DFT results

* NiRh$_{6}$Pd [C2/m]: DFT-r2SCAN energy above hull 54 meV/atom, cohesive energy 5.12 eV/atom, states at Fermi level 1.19 per eV per atom, unenhanced Sommerfeld coefficient 22.48 mJ/(mol K²), density 11.98 g/cm³
* NbCo$_{2}$Ir [Cmcm]: DFT-r2SCAN energy above hull 13 meV/atom, cohesive energy 6.03 eV/atom, states at Fermi level 0.51 per eV per atom, unenhanced Sommerfeld coefficient 4.76 mJ/(mol K²), density 12.67 g/cm³, formation energy with spin-orbit coupling -0.284 eV/atom
* EuCuAs [P6$_{3}$/mmc]: DFT-r2SCAN energy above hull 0.0 meV/atom, cohesive energy 3.96 eV/atom, states at Fermi level 0.32 per eV per atom, unenhanced Sommerfeld coefficient 2.28 mJ/(mol K²), density 7.64 g/cm³
* YIrGa$_{3}$ [P2$_{1}$/m]: DFT-r2SCAN energy above hull 116 meV/atom, cohesive energy 4.62 eV/atom, states at Fermi level 0.40 per eV per atom, unenhanced Sommerfeld coefficient 4.65 mJ/(mol K²), density 8.88 g/cm³, formation energy with spin-orbit coupling -0.659 eV/atom
* MgCo$_{2}$In$_{5}$ [P4$_{2}$/m]: DFT-r2SCAN energy above hull 0.0 meV/atom, cohesive energy 2.95 eV/atom, states at Fermi level 0.12 per eV per atom, unenhanced Sommerfeld coefficient 2.24 mJ/(mol K²), density 7.39 g/cm³
* La$_{4}$As$_{2}$PTe [P2/m]: r2SCAN+rVV10 energy above hull 26 meV/atom, cohesive energy 5.49 eV/atom, states at Fermi level 0.27 per eV per atom, unenhanced Sommerfeld coefficient 5.04 mJ/(mol K²), density 5.98 g/cm³, formation energy with spin-orbit coupling -1.859 eV/atom
* MgAgCd$_{2}$ [Pmmn]: DFT-r2SCAN energy above hull 0.0 meV/atom, cohesive energy 1.80 eV/atom, states at Fermi level 0.26 per eV per atom, unenhanced Sommerfeld coefficient 2.44 mJ/(mol K²), density 7.63 g/cm³
* Sc$_{3}$Ni$_{4}$Si$_{4}$ [Immm]: DFT-r2SCAN energy above hull 63 meV/atom, cohesive energy 5.29 eV/atom, states at Fermi level 0.50 per eV per atom, unenhanced Sommerfeld coefficient 13.0 mJ/(mol K²), density 5.03 g/cm³
* CePuBr$_{5}$ [P2$_{1}$/m]: r2SCAN+rVV10 energy above hull 2 meV/atom, cohesive energy 4.24 eV/atom, states at Fermi level 0.35 per eV per atom, unenhanced Sommerfeld coefficient 5.74 mJ/(mol K²), density 5.90 g/cm³
* MnFeRh$_{14}$ [P4/mmm]: DFT-r2SCAN energy above hull 23 meV/atom, cohesive energy 5.33 eV/atom, states at Fermi level 1.13 per eV per atom, unenhanced Sommerfeld coefficient 42.7 mJ/(mol K²), density 11.78 g/cm³
* MgZr$_{2}$Ge$_{2}$ [P4/mbm]: DFT-r2SCAN energy above hull 76 meV/atom, cohesive energy 4.84 eV/atom, states at Fermi level 0.38 per eV per atom, unenhanced Sommerfeld coefficient 4.45 mJ/(mol K²), density 6.10 g/cm³
* TiCrCo [Amm2]: DFT-r2SCAN energy above hull 225 meV/atom, cohesive energy 4.35 eV/atom, states at Fermi level 0.88 per eV per atom, unenhanced Sommerfeld coefficient 6.24 mJ/(mol K²), density 6.83 g/cm³
* Ba$_{3}$Cu$_{3}$Si$_{2}$ [R$\bar{3}$m]: DFT-r2SCAN energy above hull 23 meV/atom, cohesive energy 3.68 eV/atom, states at Fermi level 0.42 per eV per atom, unenhanced Sommerfeld coefficient 7.92 mJ/(mol K²), density 5.52 g/cm³
* RuIr3Si2 [Pmc21]: DFT-r2SCAN energy above hull 67 meV/atom, cohesive energy 6.67 eV/atom, states at Fermi level 0.40 per eV per atom, unenhanced Sommerfeld coefficient 5.64 mJ/(mol K²), density 15.25 g/cm³, formation energy with spin-orbit coupling -0.479 eV/atom
* MnPdSb$_{4}$ [P2/m]: DFT-r2SCAN energy above hull 29 meV/atom, cohesive energy 3.14 eV/atom, states at Fermi level 0.35 per eV per atom, unenhanced Sommerfeld coefficient 4.98 mJ/(mol K²), density 7.45 g/cm³, formation energy with spin-orbit coupling -0.220 eV/atom
* PdPt$_{3}$Cu$_{6}$ [P2$_{1}$/m]: DFT-r2SCAN energy above hull 18 meV/atom, cohesive energy 4.59 eV/atom, states at Fermi level 0.43 per eV per atom, unenhanced Sommerfeld coefficient 10.2 mJ/(mol K²), density 13.63 g/cm³, formation energy with spin-orbit coupling -0.134 eV/atom
* CeCo₂P₂ [I4/mmm]: DFT-r2SCAN energy above hull 0.0 meV/atom, cohesive energy 5.06 eV/atom, states at Fermi level 0.20 per eV per atom, unenhanced Sommerfeld coefficient 2.35 mJ/(mol K²), density 7.42 g/cm³
* Ca2ZnBiN [P4/mmm]: DFT-r2SCAN energy above hull 59 meV/atom, cohesive energy 3.33 eV/atom, states at Fermi level 0.11 per eV per atom, unenhanced Sommerfeld coefficient 1.25 mJ/(mol K²), density 5.94 g/cm³, formation energy with spin-orbit coupling -0.789 eV/atom
* Y8MnIn3 [P63mc]: DFT-r2SCAN energy above hull 1 meV/atom, cohesive energy 4.00 eV/atom, states at Fermi level 0.48 per eV per atom, unenhanced Sommerfeld coefficient 13.7 mJ/(mol K²), density 5.45 g/cm³
* Y$_{2}$Ti$_{2}$Co$_{15}$ [R$\bar{3}$m]: DFT-r2SCAN energy above hull 27 meV/atom, cohesive energy 4.78 eV/atom, states at Fermi level 0.62 per eV per atom, unenhanced Sommerfeld coefficient 27.7 mJ/(mol K²), density 7.77 g/cm³
* Pd2AsO6 [P42/mnm]: DFT-r2SCAN energy above hull 31 meV/atom, cohesive energy 3.86 eV/atom, states at Fermi level 0.18 per eV per atom, unenhanced Sommerfeld coefficient 3.78 mJ/(mol K²), density 6.81 g/cm³
* SrCo$_{5}$As$_{3}$ [Cmcm]: DFT-r2SCAN energy above hull 62 meV/atom, cohesive energy 4.10 eV/atom, states at Fermi level 0.43 per eV per atom, unenhanced Sommerfeld coefficient 9.18 mJ/(mol K²), density 7.44 g/cm³
* TiPd$_{4}$Au [Cmme]: DFT-r2SCAN energy above hull 50 meV/atom, cohesive energy 4.53 eV/atom, states at Fermi level 0.64 per eV per atom, unenhanced Sommerfeld coefficient 9.00 mJ/(mol K²), density 12.14 g/cm³, formation energy with spin-orbit coupling -0.447 eV/atom
* U2Mn2C3 [C2/m]: DFT-r2SCAN energy above hull 0.0 meV/atom, cohesive energy 5.98 eV/atom, states at Fermi level 0.66 per eV per atom, unenhanced Sommerfeld coefficient 10.85 mJ/(mol K²), density 12.16 g/cm³, formation energy with spin-orbit coupling -0.266 eV/atom